{"compound": "K2CeTa5O15", "space_group": "P4/mbm", "method": "r2SCAN+U", "average partial charge on potassium by Bader partitioning [e]": 0.88, "average partial charge on cerium by Bader partitioning [e]": 2.19, "average partial charge on tantalum by Bader partitioning [e]": 3.07, "average partial charge on oxygen by Bader partitioning [e]": -1.29}
{"compound": "CaNiSiO4·H2O", "space_group": "Cc", "method": "r2SCAN+U", "heat of formation [eV/atom]": -2.2}
{"compound": "K2CdSbH", "space_group": "P21/m", "system": "(010) surface, 4.8 Å film", "method": "HSEsol", "calculated band gap [eV]": 2.1}
{"compound": "KSbBr4", "space_group": "C2/c", "method": "r2SCAN+rVV10", "E_above_hull [meV per atom]": 47, "E_coh per atom [eV/atom]": 2.69, "density ρ [g/cm3]": 3.55, "formation enthalpy with spin-orbit coupling [eV/atom]": -1.076}
{"compound": "TaFeP", "space_group": "Pnma", "method": "HSE06 + SOC", "relaxation-time-normalized electrical conductivity of the undoped crystal parallel to the a axis at 300 K [×10¹⁸ per Ω m s]": 59, "relaxation-time-normalized electrical conductivity of the undoped crystal parallel to the a axis at 600 K [×10¹⁸ per Ω m s]": 59, "relaxation-time-normalized electrical conductivity of the undoped crystal parallel to the a axis at 900 K [×10¹⁸ per Ω m s]": 59, "undoped electrical conductivity over relaxation time along the b axis at 300 K [×10¹⁸ per Ω m s]": 130, "undoped electrical conductivity over relaxation time along the b axis at 600 K [×10¹⁸ per Ω m s]": 130, "undoped electrical conductivity over relaxation time along the b axis at 900 K [×10¹⁸ per Ω m s]": 130}
{"compound": "La2RhSi3", "space_group": "P6/mmm", "method": "r²SCAN", "phonon cutoff energy [meV]": 52}
{"compound": "MoAl", "space_group": "Pmma", "method": "GGA-PBEsol", "volume per atom [Å³ per atom]": 15}
{"compound": "NbRh2Al", "space_group": "Fm-3m", "method": "RPA@r2SCAN", "heat of formation [eV/atom]": -0.6}
{"compound": "Heusler DyCu2In", "method": "r²SCAN", "bulk elastic modulus [GPa]": 97}
{"compound": "amorphous Si47C30N17H6 at 2.497 g/cm³", "method": "r2SCAN+rVV10", "remark": "a learned potential made the glass; this method failed its lab check; its conductivities tend to be low", "Allen-Feldman thermal conductivity at 300 K [W/(m K)]": 1.10, "thermal diffusivity (300 K) [mm²/s]": 0.578}
{"compound": "BaMgPdZn2", "space_group": "Imm2", "method": "r²SCAN", "CIE L*": 85, "CIE 1976 a* coordinate": -2, "CIELAB yellow-blue coordinate b*": 5, "chroma (C*ab)": 5}
{"compound": "Rb2(H3PO4)(SeO4)", "space_group": "Pc", "method": "r²SCAN", "Rb root mean square displacement (1D RMSD) at 0 K [Å]": 0.055, "H root mean square displacement (1D RMSD) at 0 K [Å]": 0.127, "P root mean square displacement (1D RMSD) at 0 K [Å]": 0.053, "Se root mean square displacement (1D RMSD) at 0 K [Å]": 0.045, "O root mean square displacement (1D RMSD) at 0 K [Å]": 0.073}
{"compound": "ZrVS4", "space_group": "C2/m", "method": "r2SCAN+rVV10", "principal EFG component Vzz at the Zr site [×10²¹ V/m²]": -3.02, "asymmetry parameter η of the Zr EFG tensor": 0.81, "magnitude of the Zr quadrupole coupling constant [MHz]": 12.9, "highest nuclear quadrupole resonance frequency of zirconium [MHz]": 3.51, "principal EFG component Vzz at the V site [×10²¹ V/m²]": -3.07, "asymmetry parameter η of the V EFG tensor": 0.25}
{"compound": "C15H18O3S2", "space_group": "Cc", "method": "r2SCAN+rVV10 shifted to the HSE06 gap", "threshold energy for direct absorption of 1 per micrometer [eV]": 3.47, "calculated absorption onset energy minus bandgap [eV]": 0.00, "threshold energy for direct absorption of 10 per micrometer [eV]": 3.49, "optical absorption coefficient for vertical transitions at a wavelength of 589 nm [per μm]": 0.00, "maximum theoretical PV efficiency for a 0.5-micrometer-thick absorber (direct absorption only) [%]": 1.3}
{"compound": "KPu2Cl7", "space_group": "Cmmm", "method": "r2SCAN+rVV10", "b-axis electron effective mass [m₀]": 4.1, "conduction-band effective mass along a [m₀]": 10}
{"compound": "β-Ga2O3/β-Al0.25In0.25Ga1.5O3 on β-Al0.25In0.25Ga1.5O3(010)", "method": "a dielectric-dependent hybrid + SOC", "remark": "this method failed a lab check: barrier for holes", "valence band discontinuity ΔEv (positive if higher in β-Ga2O3) [eV]": -0.004}